Calculated properties

Q: What does PBEsol give for BCRu in Amm2 (remark: doubtful: the cell and its end members may not have kept one structure)?
A: The mixing enthalpy with respect to Pmmn RuB2 and Pmmn RuC2 is 94.60 meV atom⁻¹.